DFT results

Na3Sr3AsSb2 (P-62m, hexagonal) | DFT (r2SCAN) | static permittivity: 14.9
CsMg3CdSb3 (Pmm2, orthorhombic) | DFT-PBEsol (remark: doubtful) | static permittivity: 17.2
K2SeS (P6_3mc, hexagonal) | r2SCAN+D3(BJ) | static permittivity: 6.1
KReO4 (I41/a) | DFT (r2SCAN) | static permittivity: 5.1
MgCd2ZnTe4 (P-42m, tetragonal) | GAM (remark: doubtful) | static permittivity: 12.4
elpasolite-type NaK2GaF6 | DFT (r2SCAN) | static permittivity: 7.1
Ba2SrBr6 (P-62m, hexagonal) | DFT (r2SCAN) | static permittivity: 10.3
BaSr3Mn4O12 (P-6m2, hexagonal) | r2SCAN+U, with HSE06's ε∞ | static permittivity: 28.9